* Mg4RbAs3 (P4/mmm): r2SCAN volume of the conventional unit cell (8 atoms) 208.8 Å³
* In3YN4 (Pm-3m): MS2 volume of the conventional unit cell (8 atoms) 105.4 Å³
* Cr11WSi24 (F222): r2SCAN volume of the conventional unit cell (Z = 4) 1692 Å³
* Co2RuIr (P4/mmm): PET-OMat-S (machine-learned potential) volume of the conventional unit cell (Z = 1) 49.56 Å³, volume per atom 12.39 Å³
* Pt10RhIr (I4/mmm): SG4 volume of the conventional unit cell (24 atoms) 354.3 Å³
* Sn7BiO16 (Immm): r²SCANh volume of the conventional unit cell 592.3 Å³, number of formula units Z 2
* Fe2DySiC (Cmcm): PBE volume of the conventional unit cell 263.4 Å³, number of formula units Z 4
* BaGa2Se2Te2 (Cccm): SCAN+rVV10 volume of the conventional unit cell (28 atoms) 901.9 Å³
* ZnBaGeO4 (P6_3): r2SCAN volume of the conventional unit cell 666.5 Å³, number of formula units Z 6
* Cu3Au-type Cu3Pt: PBE volume of the conventional unit cell (4 atoms) 52.17 Å³
* VLaGeN (P4/nmm): PET-OMat-S (machine-learned potential) volume of the conventional unit cell 136.4 Å³, number of atoms in the cell 8
* Pd3AuY2 (P4mm): HSE06 volume of the conventional unit cell (Z = 1) 117.8 Å³
* AlCo2Na3O6 (P-3m1): r2SCAN volume of the conventional unit cell 111.8 Å³, number of atoms in the cell 12, volume per atom 9.320 Å³
* MoHf2N (Immm): HSE06 volume of the conventional unit cell 129.0 Å³, number of atoms in the cell 8
* HfSc (P-6m2): r2SCAN volume of the conventional unit cell 46.38 Å³, number of formula units Z 1
* ZrHfO4 (P21212): r2SCAN volume of the conventional unit cell 147.6 Å³, number of atoms in the cell 12, volume per atom 12.30 Å³
* AlPd2Pt (I4/mcm): BEEF-vdW volume of the conventional unit cell (Z = 4) 243.4 Å³, volume per atom 15.21 Å³
* Al3GaP3Sb (Cm): PET-OMat-S (machine-learned potential) volume of the conventional unit cell 368.5 Å³, number of formula units Z 2
* PtPd3P (C2/m): PET-MAD-S 1.6 (machine-learned potential) volume of the conventional unit cell 303.7 Å³, number of formula units Z 4, volume per atom 15.18 Å³
* NbS2 (P6_3/mmc): r²SCAN+D3(BJ) volume of the conventional unit cell 229.3 Å³, number of formula units Z 4
* CuCdF4 (I4/mcm): r2SCAN volume of the conventional unit cell (24 atoms) 292.1 Å³
* BeAlCrO4 (P4122): r2SCAN volume of the conventional unit cell 237.2 Å³, number of atoms in the cell 28
* stannite ZnAg2SiSe4: r²SCAN+rVV10 volume of the conventional unit cell 380.0 Å³, number of atoms in the cell 16, volume per atom 23.75 Å³
* PbLi2GeS4 (I-42m): PBEsol volume of the conventional unit cell (16 atoms) 324.1 Å³, volume per atom 20.26 Å³